DFT results

We ran PET-OMAD-S (machine-learned potential) on Al₂InTlRh₈Sc₄ (space group I4/mmm, #139) and found that its vt (polycrystal) is 2.839 km/s and its Debye temperature ΘD from the average sound velocity is 379.4 K.
When Sn₂GeSiO₈ (space group Cmm2, #35) is calculated with PBEsol, the vt (polycrystal) is 4.320 km/s and the Debye temperature ΘD from the average sound velocity is 657.6 K.
When CrMgRbCsH₆ (space group P3m1, #156) is calculated with SevenNet-l3i5 (machine-learned potential), the vt (polycrystal) is 1.839 km/s and the Debye temperature ΘD from the average sound velocity is 234.1 K.
When the potassium nickel cobalt hydride K₂NiCoH₆ (space group P3̄m1, #164) is calculated with r2SCAN, the vt (polycrystal) is 2.622 km/s and the Debye temperature ΘD from the average sound velocity is 375.5 K.
We ran PBEsol on cadmium orthogermanate (space group C2/m, #12) and found that its vt (polycrystal) is 2.178 km/s and its Debye temperature ΘD from the average sound velocity is 321.2 K.
We ran PBEsol on Si₄GeSn₃ (space group Cmm2, #35) and found that its vt (polycrystal) is 2.929 km/s and its Debye temperature ΘD from the average sound velocity is 330.0 K.
When TiMn₂Ga₅ intermetallic (space group I4/mmm, #139) is calculated with r2SCAN, the vt (polycrystal) is 3.171 km/s and the Debye temperature ΘD from the average sound velocity is 427.2 K.
When La₃Cs₃TeS₅ (space group Cm, #8) is calculated with MACE-MPA-0 (machine-learned potential), the vt (polycrystal) is 1.682 km/s and the Debye temperature ΘD from the average sound velocity is 171.1 K.
When the yttrium titanium boride Y₃TiB₈ (space group P6/mmm, #191) is calculated with PBEsol, the vt (polycrystal) is 5.824 km/s and the Debye temperature ΘD from the average sound velocity is 856.6 K.
We ran PET-OMat-S (machine-learned potential) on K4Pd2H6BrCl (space group Imm2) and found that its vt (polycrystal) is 1.665 km/s and its Debye temperature ΘD from the average sound velocity is 201.3 K.
We ran HSE06 on ZnHgCdMg₂S₅ (space group Cm, #8) and found that its vt (polycrystal) is 2.275 km/s and its Debye temperature ΘD from the average sound velocity is 266.7 K.
When In₂VTi₃Hf₂C₂ (space group Fmmm, #69) is calculated with PBEsol, the vt (polycrystal) is 3.151 km/s and the Debye temperature ΘD from the average sound velocity is 418.8 K.